Compound	Symmetry	Functional	Remark	Density of states within about 0.2 eV of the Fermi level [states/eV per atom]	Spin polarisation near the Fermi level [%]	Largest spin moment on one atom [μB]
Fe4Ni5	I4/mmm	HSE06	doubtful: it relaxed to a cell whose proportions differ from the given one's by over 8%	0.245	-7.45	3.428